According to r²SCAN+rVV10 and r²SCAN, Zn2CdTe3 (Cc) (remark: signs depend on the cell's orientation) has a piezo coefficient d11 of -0.2 pC/N, a piezo coefficient d12 of 0.2 pC/N, a piezo coefficient d13 of 0.1 pC/N, a piezo coefficient d15 of 0.1 pC/N, a piezo coefficient d24 of -0.3 pC/N and a piezo coefficient d26 of 0.5 pC/N.
According to r²SCAN+rVV10 and r²SCAN, In4Ba5Te4S7 (Imm2) (remark: signs depend on the cell's orientation) has a piezo coefficient d15 of -5.2 pC/N, a piezo coefficient d24 of 20.7 pC/N, a piezo coefficient d31 of -4.6 pC/N, a piezo coefficient d32 of 0.6 pC/N and a piezo coefficient d33 of 4.8 pC/N.
According to r2SCAN, Zn8Se7S (F-43m) (remark: signs depend on the cell's orientation) has a piezo coefficient d14 of -0.3 pC/N.
According to r2SCAN, Cd3BeS4 (P-43m) (remark: signs depend on the cell's orientation) has a piezo coefficient d14 of 6.6 pC/N.
At the r2SCAN level, 27R-silicon carbide (R3m) (remark: signs depend on the cell's orientation) shows a piezo coefficient d15 of 0.1 pC/N, a piezo coefficient d22 of 0.0 pC/N, a piezo coefficient d31 of -0.1 pC/N and a piezo coefficient d33 of 0.2 pC/N.
According to r²SCAN+rVV10 and r²SCAN, Bi2TeSe2 (R3m) (remark: signs depend on the cell's orientation) has a piezo coefficient d15 of -20.8 pC/N, a piezo coefficient d22 of 7.1 pC/N, a piezo coefficient d31 of 0.9 pC/N and a piezo coefficient d33 of -13.8 pC/N.
At the r²SCAN and HSE06 level, cobalt(II) iodate (P2_1) (remark: signs depend on the cell's orientation) shows a piezo coefficient d14 of -4.5 pC/N, a piezo coefficient d16 of -37.0 pC/N, a piezo coefficient d21 of 1.2 pC/N, a piezo coefficient d22 of -46.4 pC/N, a piezo coefficient d23 of 5.9 pC/N and a piezo coefficient d25 of -2.4 pC/N.
According to r2SCAN, Ga3O3(PO4) (R3m) (remark: signs depend on the cell's orientation) has a piezo coefficient d15 of 7.1 pC/N, a piezo coefficient d22 of 4.3 pC/N, a piezo coefficient d31 of 1.1 pC/N and a piezo coefficient d33 of 0.1 pC/N.